Calculated properties

formula, space group, theory, result
Ta2RuAl3, P63/mmc, MACE-MPA-0 (machine-learned potential), unit-cell volume (Z = 2) 186.5 Å³
Mn3NaO6, Cmcm, r2SCAN+U, conventional cell volume 497.2 Å³; number of atoms in the cell 40